[r²SCAN+U] In₄MnCaO₈ (space group R3m, No. 160): net magnetic moment = 0.00 μB/atom